When amorphous Zr0.8Sc0.2O1.16N0.5 on GaN is calculated with r2SCAN with hybrid band edges (remark: a learned potential made the glass; this method failed a lab check: barrier for electrons), the E_c(Zr₀.₈Sc₀.₂O₁.₁₆N₀.₅) - E_c(GaN) is 0.653 eV.

When the Ba/CdS (101̄0) contact is calculated with r2SCAN with HSE06 band edges (remark: this method failed a lab check: a barrier's change between two contacts on one III–V crystal; this method failed a lab check: a barrier's change between two nitrides or other such compounds on Si or Ge), the Φ_Bn is -0.21 eV and the Φ_Bp is 2.37 eV.

We ran r2SCAN with HSE06 band edges on the ScCu/BP (001) contact (remark: this method failed its lab check) and found that its Φ_Bn is 0.76 eV and its Φ_Bp is 1.19 eV.

We ran r2SCAN+rVV10 with HSE06 band edges on hexagonal TiB₂ (101̄1) deposited on tetragonal CdSnP₂ (110) (remark: this method failed a lab check: a barrier's change between two metals on one substrate) and found that its Φ_Bn is 0.16 eV and its Φ_Bp is 1.04 eV.

When the PtAl₂/AlGaAs₂ (110) contact is calculated with r2SCAN with HSE06 band edges (remark: this method failed its lab check), the Φ_Bn is 0.90 eV and the Φ_Bp is 0.84 eV.

We ran r2SCAN+rVV10 with HSE06 band edges on orthorhombic Ag₃Sn (001) deposited on trirutile ZnSb₂O₆ (100) (remark: this method failed a lab check: a barrier's change between two metals on one substrate) and found that its Φ_Bn is -0.268 eV and its Φ_Bp is 3.08 eV.

When cubic ZrB₁₂ (110) deposited on orthorhombic Na₂S₅ (011) is calculated with r2SCAN+rVV10 with HSE06 band edges (remark: this method failed a lab check: a barrier's change between two metals on one substrate), the Φ_Bn is 2.27 eV and the Φ_Bp is 0.513 eV.

We ran r2SCAN+rVV10 with HSE06 band edges on hexagonal V₂AlC (0001) deposited on cubic Rb₃AuO (110) (remark: this method failed a lab check: a barrier's change between two metals on one substrate) and found that its Φ_Bn is 0.62 eV and its Φ_Bp is 0.35 eV.